Simulation summary

With r²SCAN, we obtain for trigonal titanium platinum oxide TiPt2O6 (#162) a mass density of 9.294 g cm⁻³, a mean distance to the closest neighbouring atom of 1.999 Å, an a-axis length of 5.133 Å, a length of lattice vector c of 4.181 Å and an average distance from the Ti site to its 6 nearest neighbors of 1.996 Å. Calculations on orthorhombic BaPdGa intermetallic (#62) with r²SCAN yield a mass density of 6.63 g cm⁻³, an energy above the lowest-energy combination of other phases of 92 meV per atom, an E_coh of 3.61 eV atom⁻¹ and a Fermi-level density of states of 0.65 per eV per atom. Calculations on InGa7N8 (Cm) with r2SCAN+rVV10 yield a mass density of 6.27 g cm⁻³, an energy above the lowest-energy combination of other phases of 29 meV per atom and an E_coh of 4.48 eV atom⁻¹. With r²SCAN, we obtain for tetragonal cobalt beryllium silicide CoBe2Si3 (#108) a mass density of 3.78 g cm⁻³, an energy above the lowest-energy combination of other phases of 198 meV per atom, an E_coh of 4.39 eV atom⁻¹ and a Fermi-level density of states of 0.26 per eV per atom. Calculations on trigonal copper zinc sulfide CuZnS2 (#156) with r²SCAN yield a mass density of 4.35 g cm⁻³, an energy above the lowest-energy combination of other phases of 56 meV per atom, an E_coh of 3.40 eV atom⁻¹ and a Fermi-level density of states of 0.46 per eV per atom. With r²SCAN, we obtain for monoclinic copper germanium sulfide a mass density of 4.48 g cm⁻³, an energy above the lowest-energy combination of other phases of 9 meV per atom and an E_coh of 3.83 eV atom⁻¹. Experiment gives it a density of 4.36 g/cm³. Calculations on orthorhombic lanthanum zinc oxide La2Zn2O5 (#62) with r²SCAN yield a mass density of 6.49 g cm⁻³, an energy above the lowest-energy combination of other phases of 52 meV per atom and an E_coh of 5.50 eV atom⁻¹. Calculations on a-GeZrOx (Ge:Zr = 70:30) with r2SCAN+rVV10 (remark: a learned potential made the glass) yield a ρ of 4.40 g cm⁻³. Calculations on amorphous aluminum silicon oxynitride (Al0.6Si0.4O1.093N0.404) with r2SCAN+rVV10 (remark: a learned potential made the glass) yield a ρ of 2.939 g cm⁻³, a modulus of elasticity of 155.491 GPa, an average coordination number of the cations of 4.257, a mean bond length ⟨d⟩ of 1.773 Å and a formation energy E_f of -2.541 eV atom⁻¹. Calculations on tetragonal calcium yttrium oxide Ca4YO5 (#139) with r²SCAN yield a mass density of 3.98 g cm⁻³, an energy above the lowest-energy combination of other phases of 52 meV per atom, an E_coh of 5.83 eV atom⁻¹ and a Fermi-level density of states of 0.12 per eV per atom. With r2SCAN+rVV10, we obtain for triclinic K3Ge(OH)S3·H2O (#2) a mass density of 2.38 g cm⁻³, an energy above the lowest-energy combination of other phases of -23 meV per atom and an E_coh of 3.66 eV atom⁻¹. In experiments on K3GeS3(OH)(H2O) (triclinic), the density is 2.306 g/cm³ (203 K, calculated from X-ray cell). Calculations on rhombohedral bismuth telluride Bi8Te3 (#166) with r²SCAN yield a mass density of 8.54 g cm⁻³, an energy above the lowest-energy combination of other phases of 5 meV per atom, an E_coh of 2.39 eV atom⁻¹ and a Fermi-level density of states of 0.06 per eV per atom. Calculations on orthorhombic platinum zinc boride Pt3ZnB (#63) with r²SCAN yield a mass density of 15.96 g cm⁻³, an energy above the lowest-energy combination of other phases of 85 meV per atom, an E_coh of 5.28 eV atom⁻¹ and a Fermi-level density of states of 0.28 per eV per atom. With r²SCAN, we obtain for tetragonal lithium cobalt hydride Li4CoH5 (#87) a mass density of 2.06 g cm⁻³ and an E_coh of 2.65 eV atom⁻¹. With HSE06, we obtain for cubic francium nickel fluoride Fr2NiF6 (#225) (ε_biax = +1.5% in the (001) plane) a mass density of 5.207 g cm⁻³, a mean distance to the closest neighbouring atom of 2.117 Å, a shortest F–neighbor distance in the first coordination shell of 1.778 Å and a maximum distance from F to its first-shell neighbors of 1.780 Å. Calculations on hexagonal Ca3Ni5 intermetallic (#194) with r²SCAN yield a mass density of 5.12 g cm⁻³, an energy above the lowest-energy combination of other phases of 52 meV per atom, an E_coh of 3.76 eV atom⁻¹ and a Fermi-level density of states of 0.61 per eV per atom. With r²SCAN, we obtain for monoclinic ordered BaGa0.5Al1.5S4 (#6) a mass density of 3.13 g cm⁻³, an energy above the lowest-energy combination of other phases of 1 meV per atom and an E_coh of 4.59 eV atom⁻¹. Calculations on a-Te0.48Se0.24Sb0.15Ge0.13 with r2SCAN+rVV10 (remark: a learned potential made the glass) yield a ρ of 5.31 g cm⁻³. Calculations on epsilon-NiIn with r²SCAN yield a mass density of 8.46 g cm⁻³, an energy above the lowest-energy combination of other phases of -33 meV per atom, an E_coh of 3.75 eV atom⁻¹ and a Fermi-level density of states of 0.42 per eV per atom. With r2SCAN+rVV10, we obtain for amorphous hafnium silicon zirconium oxynitride (Hf0.72Si0.19Zr0.09O0.8N0.8) (remark: a learned potential made the glass) a ρ of 8.50 g cm⁻³. With r²SCAN, we obtain for Na2LiP7 (P-1) a mass density of 1.92 g cm⁻³ and an E_coh of 3.14 eV atom⁻¹. Calculations on monoclinic CaLaFeVO6 (#7) with r²SCAN yield a mass density of 5.53 g cm⁻³, an energy above the lowest-energy combination of other phases of 30 meV per atom, an E_coh of 6.13 eV atom⁻¹ and a Fermi-level density of states of 0.20 per eV per atom. With r2SCAN+rVV10, we obtain for trigonal zinc vanadium rhenium oxide ZnVReO7 (#147) a mass density of 5.56 g cm⁻³ and an E_coh of 5.46 eV atom⁻¹. Calculations on calcite-type manganese carbonate with r²SCAN yield a mass density of 3.73 g cm⁻³, an energy above the lowest-energy combination of other phases of -86 meV per atom and an E_coh of 5.60 eV atom⁻¹. In the lab, it shows a density of 3.7 g/cm³ (hexagonal, 298 K).